DFT results

BEEF-vdW gives LiTiPdAl (space group F-43m) a cell volume V of 235.1 Å³ and a number of atoms in the cell of 16.
MACE-MPA-0 (machine-learned potential) gives In2PAs (space group R3m) a unit cell volume (hexagonal axes) of 337.1 Å³ and a number of formula units Z of 3.
MACE-MPA-0 (machine-learned potential) predicts that CrMo<sub>2</sub>Si<sub>6</sub> (space group C222) has a unit cell volume (Z = 2) of 235.2 Å³ and a volume per atom of 13.06 Å³.
PET-OMat-S (machine-learned potential) predicts that AlGaNiPd (space group P4mm) has a cell volume of 53.99 Å³ and a number of formula units Z of 1.
PBE+D3(BJ) predicts that Zr4S3Se3Te2 (space group Pm) has a unit-cell volume of 299.4 Å³ and a number of atoms in the cell of 12.
r2SCAN+rVV10 predicts that Ru4Cu3NiP4 (space group P-43m) has a cell volume V of 158.2 Å³ and a number of formula units Z of 1.
DFT-PBEsol gives L12 Pt3Pb (space group Pm-3m) a unit-cell volume of 67.31 Å³ and a number of formula units Z of 1.
PW91 predicts that Li5Zn2 (space group R-3m) has a unit cell volume (hexagonal axes, 21 atoms) of 330.6 Å³ and a volume per atom of 15.74 Å³.
MS0 predicts that Mg<sub>3</sub>Cd<sub>2</sub>S<sub>3</sub>Se<sub>2</sub> (space group R3m) has a cell volume V (hexagonal axes) of 752.6 Å³, a number of atoms in the cell of 30 and a volume per atom of 25.09 Å³.
DFT-PBEsol predicts that InAgAsCl (space group I2<sub>1</sub>2<sub>1</sub>2<sub>1</sub>) has a unit-cell volume of 434.5 Å³ and a number of formula units Z of 4.
DFT-PBE predicts that ZrTiPb<sub>2</sub>O<sub>6</sub> (space group Fm-3m) has a unit cell volume (40 atoms) of 540.7 Å³ and a volume per atom of 13.52 Å³.
AM05 gives AuSe (space group C2/c) a unit-cell volume (8 atoms) of 177.2 Å³.